| formula | symmetry | theory | result |
|---|---|---|---|
| BaNi₂Si₂ | Cmcm, orthorhombic | r²SCAN | unscreened plasma energy ħω_pl 3.2 eV; rms Fermi velocity 0.49 ×10⁶ m/s; density of states at the Fermi level for both spins 0.32 per eV per atom; electron-phonon interaction constant λel-ph 0.21; transport electron-phonon coupling constant 0.24; phonon energy at 50% of the integrated transport EPC strength λtr 18 meV |
| YB₄ (yttrium tetraboride) | P4/mbm, tetragonal | r²SCAN | unscreened plasma energy ħω_pl 3.4 eV; rms Fermi velocity 0.67 ×10⁶ m/s; logarithmic average phonon frequency ω_log 38 meV; ħω̄_2 59 meV; λ⟨ω²⟩ 800 meV²; phonon energy ħω where cumulative λ(ω) reaches λ/2 42 meV |
| D03 Ta₃W | Fm3̄m, cubic | PBEsol + SOC | unscreened plasma energy ħω_pl 8.3 eV; rms Fermi velocity 0.66 ×10⁶ m/s; logarithmic average phonon frequency ω_log 14 meV; ħω̄_2 16 meV; λ⟨ω²⟩ 150 meV²; phonon energy ħω where cumulative λ(ω) reaches λ/2 16 meV |
| Fe8N | I4/mmm | GGA-PBEsol | ħω_p (majority spin) 2.7 eV; Fermi-level DOS of majority-spin electrons 0.29 per eV per atom; EPC constant λ (majority spin) 0.30; transport e-ph coupling strength of majority-spin electrons 0.29; plasma frequency of the minority-spin carriers 2.3 eV; N(EF) for minority spin 0.36 per eV per atom |